[DFT-r2SCAN] MnAu₅ [Cmmm, orthorhombic]: shortest Au–Au bond length = 2.86 Å, first-neighbor distance r(Mn–Au) = 2.86 Å
[DFT-r2SCAN] Al₄GaN₅ [R3̄m, rhombohedral] (remark: without LO-TO splitting): top zone-centre optical mode = 858 cm⁻¹
[r2SCAN+U] Cs₃Tl₂NpF₉ [P3̄m1, trigonal]: Cs 5p orbital occupancy per atom = 5.9, centre of gravity of the occupied Cs 5p states with respect to the top of the valence band = -7.74 eV, Tl 6s orbital occupancy per atom = 1.8, centre of gravity of the occupied Tl 6s states with respect to the top of the valence band = -2.69 eV, Tl 6p orbital occupancy per atom = 0.5, centre of gravity of the occupied Tl 6p states with respect to the top of the valence band = -3.70 eV
[DFT-r2SCAN] Ta₂MoCo₉ [P4/mmm, tetragonal]: ε2 at 0.5 eV excluding the intraband (Drude) term = 26, ε2 at 0.75 eV excluding the intraband (Drude) term = 26, ε2 at 1 eV excluding the intraband (Drude) term = 33, ε2 at 1.25 eV excluding the intraband (Drude) term = 42, ε2 at 1.5 eV excluding the intraband (Drude) term = 47, ε2 at 2 eV excluding the intraband (Drude) term = 50
[r2SCAN+rVV10 with HSE06 band edges] Cu₂MgGeTe₄ [I4̄2m, tetragonal], Li(Mg): charge-state transition level (0/1-) referenced to the VBM = 0.05 eV, charge-state transition level (0/1-) under the CBM = 0.83 eV
[BEEF-vdW, on RPBE's structures] Ni₃Ga₃Al₄ [Im3̄m, cubic], (110) facet: E_ads(H) from BEEF-vdW = -0.26 eV, adsorption energy ΔE_ads of CO calculated with the BEEF-vdW functional = -1.48 eV, ΔΔE_ads(H − CO) from DFT with BEEF-vdW = 1.23 eV
[DFT-HSE06] SrGdCuTeS₂ [Cmcm, orthorhombic]: calculated VBM–CBM gap = 1.51 eV
[r2SCAN+U] Li₄Cu₃Cr₃Te₂O₁₆ [P1, triclinic]: enthalpy of formation = -1.70 eV atom⁻¹
[DFT-r2SCAN] Na₆OBr₄ [R3̄c, rhombohedral]: calculated Eg^dir = 2.43 eV
[r2SCAN+rVV10] AgIn₃As₂Te₂ [P4̄m2, tetragonal], (101) facet, outermost layer As, subsurface In and Te: WF = 5.46 eV
[r2SCAN+rVV10] Ba₂MnS₃ [Pnma, orthorhombic], T/K = 600: frequency at 50% cumulative lattice thermal conductivity for 100 nm grains = 45 cm⁻¹, frequency at 90% cumulative lattice thermal conductivity for 100 nm grains = 112 cm⁻¹
[r2SCAN with HSE06 band edges] Sr2Hf3O8 [C2/m], F on O's site, site 8j at 0.1 0.22 0.89, in the growth that favours it most (remark: further charges may be stable): formation energy E_f of the defect with charge +1 for a Fermi level at the top of the valence band = -4.07 eV, formation energy E_f of the defect with charge 0 for a Fermi level at the top of the valence band = 1.06 eV, formation energy E_f of the defect with charge -1 for a Fermi level at the top of the valence band = 7.30 eV